Calculated properties

| compound | symmetry | theory | remark | enthalpy of formation [eV/atom] |
|---|---|---|---|---|
| Ge1 Nb3 Si2 V3 | P$\bar{6}$2m | optPBE-vdW | doubtful: it includes the strain energy of another functional's geometry | -0.45 |
| Ga3 Lu2 N3 Ti4 | Cmcm | DFT (PBEsol) | - | -1.33 |